DFT results

When Nb₂Rb₃AsSe₁₁ (Cc) is calculated with HSE06, the theoretical smallest direct band-gap energy Eg,dir is 2.02 eV and the theoretical SOC-corrected band gap is 1.93 eV.

We ran r2SCAN+rVV10 on Np₂LiRbSe₄ (Cmcm) and found that its net spin moment is 0.00 μB/atom.

We ran r2SCAN+rVV10 on niobium pentafluoride (C2/m) and found that its formation energy relative to the convex hull is 0.0 meV per atom, its atomization energy per atom is 5.23 eV/atom and its density is 3.91 g/cm³. Measurements on NbF5 (C2/m) find a density of 3.54 g/cm³ (monoclinic, calculated from X-ray cell).

When UAc₂CeO₈ (P2/m) is calculated with r2SCAN, the electron effective mass is 4.60 m_e.

We ran r2SCAN on Fe3PdAl4 (P2/m) and found that its Drude plasma frequency is 2.29 eV, its √⟨v_F²⟩ is 2.68 ×10⁵ m/s, its product of electrical resistivity ρ and carrier mean free path λ is 27.5 ×10⁻¹⁶ Ω m², its lowest Drude plasma frequency is 2.01 eV, its maximum plasma frequency is 2.52 eV and its ρ0λ along the best axis is 24.0 ×10⁻¹⁶ Ω m².

We ran r2SCAN on Ta2Co3Si (P63/mmc) and found that its interband contribution to ε2 at 0.5 eV is 100, its interband contribution to ε2 at 0.75 eV is 68, its interband contribution to ε2 at 1 eV is 53, its interband contribution to ε2 at 1.25 eV is 44, its interband contribution to ε2 at 1.5 eV is 30 and its interband contribution to ε2 at 2 eV is 22.

When the Y₂CaSe₂S₂ (10-1) surface (P2/m) (terminated by half a plane of YS₂ over Se, from the bulk band edges) is calculated with HSE06, the surface electron affinity (EA) is 4.20 eV.

We ran r2SCAN on La5Ag2Sn (I4/mcm) and found that its atomic volume is 31.4 Å^3/atom.